Calculated properties

LiTlRuCl6 in #149; r²SCAN+rVV10; nearest neighbours (Ru–Cl): 2.34 Å; nearest neighbours (Li–Cl): 2.50 Å; nearest neighbours (Tl–Cl): 3.07 Å
K2MgBr6 in C2/m; r²SCAN+rVV10; absorption of a small sphere in water (400 to 700 nm): 38 μm²/μm³; absorption of a small sphere in water (700 to 1350 nm): 0.80 μm²/μm³
Ba2ZnNpO6 in #225; r²SCAN+U; nearest neighbours (Np–O): 2.06 Å; nearest neighbours (Zn–O): 2.12 Å; nearest neighbours (Ba–O): 2.96 Å
Mo2S2SeTe, 2D form, +2.4% equibiaxial in-plane strain; MGGAC (remark: doubtful); electron affinity: 4.97 eV
RbMgCd3Sb3 in #25; r²SCAN+rVV10; mean Bader basin volume (Rb): 31.2 Å³; mean Bader basin volume (Mg): 7.8 Å³; mean Bader basin volume (Cd): 24.4 Å³; mean Bader basin volume (Sb): 44.6 Å³
NaLi3SiO4 in #88, silicon-on-lithium antisite defect, on the 16f position with (x, y, z) = (0.03, 0.09, 0.56); HSE06 hybrid DFT; transition level above valence band (+3/+1): 4.01 eV; transition level below conduction band (+3/+1): 2.47 eV
scheelite scandium vanadate, substitutional molybdenum on the vanadium site; DD-RSH-CAM (remark: further charges may be stable); transition level above valence band (+1/0): 3.61 eV; transition level below conduction band (+1/0): 1.30 eV
Rb3Np3VS8 in #166; r²SCAN+rVV10 shifted to the HSE06 gap; computed onset above band gap: 0.06 eV; onset of direct absorption at 10 per μm: 1.29 eV; efficiency of an ideal solar cell 0.5 μm thick by direct absorption: 31.0 %
ErIrGe in #62; r2SCAN meta-GGA (remark: 4f moments left out); magnetic moment: 0.00 μB/atom
YCu3Zn2 in #65; r2SCAN meta-GGA; permittivity at 633 nm (ε1): -14; permittivity at 633 nm (ε2): 7.8
LaAs2P3 in #11, p-type carriers; r²SCAN + SOC (remark: The undoped crystal's own electrons and holes change the coefficient by 10 μV/K or more up to 10²⁰ per cm³ at 300 K, up to 10²⁰ at 600 K and up to 10²⁰ at 900 K, and the second set's often at heavier doping and lower temperature too. Those values, of which some even have their sign reversed, hang on the overlap, and on giving electrons and holes the same relaxation time. r2SCAN can close a real gap. HSE06 gives these bands a gap of 0.09 eV); Seebeck coefficient at 600 K (doping 1e+19 per cm³): 6 μV/K; Seebeck coefficient at 600 K (doping 1e+20 per cm³): 58 μV/K; Seebeck coefficient at 600 K (doping 1e+21 per cm³): 54 μV/K
Sc4SiPS2, (100) film, about 10 Å thick, with Lu for the outermost Sc; r2SCAN meta-GGA; work function: 3.46 eV
zinc orthotitanate (Zn2TiO4) in #74, hydrogen interstitial; the study of a defect (r²SCAN, against HSE06's band edges, with one trapped carrier's self-interaction removed); defect's formation energy in mid-gap, under the growth that favours it: 0.38 eV
Pt2Ni3B2 in #12, P = 3 GPa; r2SCAN meta-GGA; reflectance at 589 nm: 59.10 %; refractive index at 589 nm: 2.555; extinction coefficient at 589 nm: 3.514; refractive index at 193 nm: 1.846; extinction coefficient at 193 nm: 1.664
Ir2Si in Fm-3m; r2SCAN meta-GGA; shear modulus: 71.9 GPa; Young's modulus: 199 GPa; Poisson ratio: 0.38; density: 15.5 g/cm³; hydrostatic bulk modulus: 277 GPa; universal anisotropy index: 2.5 [measured: Ir2Si (Pnma): density = 17.066 g/cm³ (X-ray)]
amorphous Zr-doped SiO2 (17 cation % Zr); r²SCAN+rVV10 (remark: a learned potential made the glass); harmonic heat capacity (500 K): 0.845 J/(g K); harmonic heat capacity (600 K): 0.897 J/(g K)
C12H12AgCuN3O7 in P-1; r²SCAN+rVV10; mean Bader charge (Ag): 0.74 e; mean Bader charge (Cu): 1.26 e; mean Bader charge (C): 0.45 e; mean Bader charge (O): -0.93 e; mean Bader charge (N): -0.60 e; mean Bader charge (H): 0.08 e
Sr2Zn2O2TeS in #156; r2SCAN meta-GGA (remark: signs depend on the cell's orientation); piezoelectric strain coefficient (d15): -13.1 pC/N; piezoelectric strain coefficient (d22): 2.0 pC/N; piezoelectric strain coefficient (d31): -3.4 pC/N; piezoelectric strain coefficient (d33): 5.3 pC/N
Pa3O(101) surface in #71; r2SCAN meta-GGA; work function: 3.33 eV
K2Ca(CO3)2 in R-3m, electrons; HSE06 + SOC; highest power factor over relaxation time (with a coefficient of at least 100 microvolt per K, 300 K): 3.5 ×10¹⁰ W/(m K² s); highest power factor over relaxation time (with a coefficient of at least 100 microvolt per K, 600 K): 12 ×10¹⁰ W/(m K² s)
BaCoC2O6 in #166, ferromagnetic (10-11) sheets with alternating magnetization; HSE12s; largest spin moment on one atom: 2.759 μB
Mg2In(11-20) surface in #189, outermost layer 2 Mg, subsurface Mg; r2SCAN meta-GGA; work function: 3.84 eV
HfTiMoPt in #216; r2SCAN meta-GGA; unscreened plasma energy of free electrons: 3.06 eV; lowest plasmon: 14.60 eV; sunlight absorbed by an opaque piece: 40 %; daylight through a 10 nm film: 17 %; mean interband ε2 from 800 to 2500 nm: 46
MgCrIn5 in P4/mmm; r2SCAN meta-GGA; mean Bader charge (Mg): 1.53 e; mean Bader charge (Cr): 0.37 e; mean Bader charge (In): -0.38 e
SrGaTaSe5 in #15; DFT (PBEsol); lowest optical phonon at the zone centre (negative if imaginary): -93.94 cm⁻¹
Sr2Pd3Bi2 in #12; r²SCAN+rVV10; states at Fermi level with spin-orbit coupling: 0.46 per eV per atom
KEuPdO3 in #12; r2SCAN meta-GGA; effective density of valence states at 300 K: 3.2e+20 per cm³; distance to the next valence band of its spin: 0.02 eV; distance to the valence top of the other spin: 0.04 eV
BaNiIn6 in P4/mmm; r2SCAN meta-GGA; electrons per atom (filled shells, Ba 5p): 5.9; band centre from the Fermi level (filled shells, Ba 5p): -14.03 eV; electrons per atom (filled shells, Ni 3d): 8.9; band centre from the Fermi level (filled shells, Ni 3d): -1.55 eV; electrons per atom (filled shells, In 5s): 1.1; band centre from the Fermi level (filled shells, In 5s): -5.81 eV
Gd3ONSe2 in C2/m, at 300 K; r2SCAN meta-GGA; lattice thermal conductivity: 4.0 W/(m K); isotopically pure lattice thermal conductivity: 4.1 W/(m K); lattice thermal conductivity in 100 nm grains: 2.8 W/(m K); lattice thermal diffusivity: 2.3 mm²/s; isochoric heat capacity: 1.72 MJ/(m³ K); heat capacity weighted anharmonic linewidth percent of frequency: 1.2
PtN2 in Pa-3, +1.6% biaxial strain in the (001) plane; r2SCAN meta-GGA; hole mass (harmonic mean over directions): 0.226 m_e; energy relative to the unstrained cell: 11.76 meV/atom; mean in-plane stress, positive in tension: 12.08 GPa
AgPb2Br5 in #15, mobile electrons; r²SCAN + SOC; Seebeck coefficient at 300 K (doping 1e+18 per cm³): -645 μV/K; Seebeck coefficient at 300 K (doping 1e+19 per cm³): -446 μV/K; Seebeck coefficient at 300 K (doping 1e+20 per cm³): -249 μV/K; Seebeck coefficient at 300 K (doping 1e+21 per cm³): -69 μV/K
SrBi2F11 in #72; r2SCAN meta-GGA; electrons per atom (filled shells, Bi 6s): 1.2; band centre from the Fermi level (filled shells, Bi 6s): -9.28 eV; electrons per atom (filled shells, Bi 6p): 0.8; band centre from the Fermi level (filled shells, Bi 6p): -5.49 eV; electrons per atom (filled shells, F 2p): 5.6; band centre from the Fermi level (filled shells, F 2p): -3.48 eV